DFT results

GdSiO (space group R-3m) by r2SCAN shifted to the HSE06 gap -> computed energy difference ΔE (absorption onset minus band gap) 0.32 eV, direct absorption onset at α = 10 μm⁻¹ 1.96 eV, absorption coefficient at 589 nm from direct transitions 13 per μm, maximum theoretical PV efficiency for a 0.5-micrometer-thick absorber (direct absorption only) 23.2 %